r²SCAN run on AgN3O4 (Pbca, orthorhombic) finished: C44 = 10.1 GPa, C55 = 5.4 GPa, C66 = 5.6 GPa
r²SCAN run on CaPdSeO6 (P312, trigonal) finished: C11 = 272 GPa, C12 = 124 GPa, C13 = 65.0 GPa, C33 = 135 GPa, C44 = 49.7 GPa, C15 = -12.0 GPa
r²SCAN run on Hg2WO4 (C2/c) finished: C46 = -0.3 GPa
r²SCAN run on SrCa3Ti4O12 (Pm) finished: C11 = 281 GPa, C12 = 111 GPa, C13 = 95.5 GPa, C22 = 274 GPa, C23 = 109 GPa, C33 = 268 GPa
r²SCAN run on MnCoIrGa (F-43m, cubic) finished: C11 = 246 GPa, C12 = 158 GPa, C44 = 133 GPa
r²SCAN run on Mg3PtGa3 (C2/m) finished: C46 = 3.3 GPa
r2SCAN+U run on V2O(BO3) (P21/c, monoclinic) finished: C11 = 212 GPa, C12 = 120 GPa, C13 = 104 GPa, C22 = 260 GPa, C23 = 144 GPa, C33 = 379 GPa
r²SCAN run on BiB3S6 (P1, triclinic) finished: C24 = -8.5 GPa, C25 = 2.5 GPa, C26 = 3.3 GPa, C34 = 4.8 GPa, C35 = 0.7 GPa, C36 = 2.7 GPa
r²SCAN run on La6Y5Sc (Immm, orthorhombic) finished: C44 = 31.0 GPa, C55 = 28.6 GPa, C66 = 31.2 GPa
r²SCAN run on ordered SrSn0.5Ge0.5 (P21/m, monoclinic) finished: C44 = 36.0 GPa, C55 = 23.7 GPa, C66 = 26.6 GPa, C15 = -1.0 GPa, C25 = 0.9 GPa, C35 = 3.9 GPa
r²SCAN run on TiNb2Sb (Ama2) finished: C44 = 73.2 GPa, C55 = 30.8 GPa, C66 = 39.4 GPa
r2SCAN+U run on Sr2MnO3F (P4/nmm) finished: C11 = 221 GPa, C12 = 84.2 GPa, C13 = 64.4 GPa, C33 = 186 GPa, C44 = 44.3 GPa, C66 = 83.1 GPa
r2SCAN+U run on NaCo2Mo2O10H3 (C2/m) finished: C44 = 25.3 GPa, C55 = 42.4 GPa, C66 = 35.3 GPa, C15 = 11.7 GPa, C25 = 2.3 GPa, C35 = 1.9 GPa
r2SCAN+U run on NaNdFeWO6 (P21, monoclinic) finished: C11 = 205 GPa, C12 = 101 GPa, C13 = 97.1 GPa, C22 = 183 GPa, C23 = 97.7 GPa, C33 = 231 GPa
r2SCAN+rVV10 run on Cu2AuGeTe4 (I-42m, tetragonal) finished: C11 = 77.0 GPa, C12 = 55.0 GPa, C13 = 53.3 GPa, C33 = 76.6 GPa, C44 = 25.5 GPa, C66 = 28.3 GPa
r²SCAN run on HfPt2Zn (Pmmn) finished: C44 = 49.5 GPa, C55 = 42.0 GPa, C66 = 53.3 GPa
r²SCAN run on HfMoIr6 (P4/mmm) finished: C11 = 624 GPa, C12 = 131 GPa, C13 = 224 GPa, C33 = 557 GPa, C44 = 262 GPa, C66 = 163 GPa
r2SCAN+rVV10 run on TeSe2 (P2) finished: C11 = 74.6 GPa, C12 = 21.9 GPa, C13 = 22.8 GPa, C22 = 25.3 GPa, C23 = 8.7 GPa, C33 = 25.4 GPa
r²SCAN run on Sr3Al2P4 (C2/c, monoclinic) finished: C11 = 104 GPa, C12 = 26.5 GPa, C13 = 36.8 GPa, C22 = 129 GPa, C23 = 29.4 GPa, C33 = 87.7 GPa
r²SCAN run on Ag4SbSe5 (I4/m) finished: C11 = 98.4 GPa, C12 = 48.6 GPa, C13 = 48.1 GPa, C33 = 139 GPa, C44 = 18.7 GPa, C66 = 23.1 GPa
r2SCAN+rVV10 run on C21H25NO6 (P1, triclinic) finished: C44 = 7.8 GPa, C55 = 4.7 GPa, C66 = 6.2 GPa, C14 = 3.0 GPa, C15 = 0.2 GPa, C16 = -1.8 GPa
r²SCAN run on PdAu3In3Sn3 (P3m1, trigonal) finished: C11 = 107 GPa, C12 = 73.9 GPa, C13 = 55.4 GPa, C33 = 145 GPa, C44 = 26.2 GPa, C14 = -1.2 GPa
r²SCAN run on CuMg2(AsO4)2 (P-1) finished: C45 = -7.7 GPa, C46 = 9.2 GPa, C56 = -2.4 GPa
r²SCAN run on BaSrSi4O4N4 (P1, triclinic) finished: C45 = 11.0 GPa, C46 = 7.6 GPa, C56 = 18.5 GPa